When a NaMgF3(010)/TiO2(101) (I4_1/amd) stack, lattice match 3 is calculated with r2SCAN+rVV10, the interface separation energy is 0.866 J/m2, the minimum atom–atom distance between film and substrate is 2.12 Å and the interface dipole barrier is -0.891 eV.
We ran r2SCAN+rVV10 on a CdCN2(11-20)/CaF2(110) stack and found that its interface separation energy is 0.548 J/m2, its minimum atom–atom distance between film and substrate is 2.24 Å and its interface dipole barrier is 0.931 eV.
When a TiTc(111)/TiS2(0001) stack, lattice match 2 is calculated with r2SCAN+rVV10 (remark: this method failed a lab check: work of separation), the interface separation energy is 2.76 J/m2.
We ran r2SCAN+rVV10 on an Au(110)/AcOBr(001) stack, lattice match 2 (remark: this method failed a lab check: work of separation) and found that its interface separation energy is 0.483 J/m2.
When a VFeSb(110)/triclinic HfZrO4(101) [baddeleyite (-101)] stack is calculated with r2SCAN+rVV10, the interface separation energy is 1.52 J/m2, the minimum atom–atom distance between film and substrate is 1.83 Å and the interface dipole barrier is 0.73 eV.
We ran r2SCAN+rVV10 on a CuInO2(11-20)/WSe2(0001) stack and found that its interface separation energy is 0.546 J/m2, its minimum atom–atom distance between film and substrate is 2.86 Å and its interface dipole barrier is 0.210 eV.
When a SrP(10-10)/InP(110) stack is calculated with r2SCAN+rVV10, the interface separation energy is 1.14 J/m2, the minimum atom–atom distance between film and substrate is 2.29 Å and the interface dipole barrier is -2.01 eV.
We ran r2SCAN+rVV10 on an Au(100)/Ag2ZnSiO4(010) stack (remark: this method failed a lab check: work of separation) and found that its interface separation energy is 1.39 J/m2.